DFT results

[HSE06 with independent particles, at 2000 nm] Mo3Sb4AsTe2 (I4/mmm), wavelength: 2000: refractive index at 2000 nm, if that lies below the direct gap, on HSE06's bands = 4.44, birefringence at 2000 nm, if that lies below the direct gap, on HSE06's bands = 0.021
[r²SCAN] AgGd5S8 (I-4): energy above hull = 27 meV/atom, cohesive energy = 5.42 eV/atom, density = 6.43 g/cm³
[r2SCAN+rVV10] CuC4N10H10Br2 (P-1): Curie Weiss temperature = -1.0 K
[r2SCAN+rVV10] Fe2CsSe3 (Cmcm), (110) slab, terminated by Se over Cs, from the bulk band edges: surface ionization energy = 4.54 eV
[r2SCAN with spin–orbit coupling] AlAg2F5 (Immm), free holes (remark: The holes are so heavy that they may hop rather than move in bands, which the calculation assumes): Seebeck coefficient at 600 K (doping 1e+18 per cm³) = 838 μV/K, Seebeck coefficient at 600 K (doping 1e+19 per cm³) = 640 μV/K, Seebeck coefficient at 600 K (doping 1e+20 per cm³) = 442 μV/K, Seebeck coefficient at 600 K (doping 1e+21 per cm³) = 248 μV/K
[r²SCAN] La2CaF8 (C2/m): distance to the next valence band = 0.08 eV
[r2SCAN+rVV10] PrTlP2Se6 (P21/c) (remark: 4f levels left out): energy above hull = 0.0 meV/atom, density = 5.50 g/cm³, formation energy with spin-orbit coupling = -0.775 eV/atom
[r²SCAN] ZrLa2CaO6 (R3), lattice parameters set to SrLa2ZrO6 values: calculated band gap = 4.80 eV